TaRhRu2 [P4/mmm, tetragonal] was studied in DFT (r2SCAN), where its formation energy from the elements equals -0.36 eV/atom.

Within DFT (r2SCAN), PrB2C2 [P4/mbm, tetragonal] is found to have a formation energy from the elements of -0.49 eV/atom.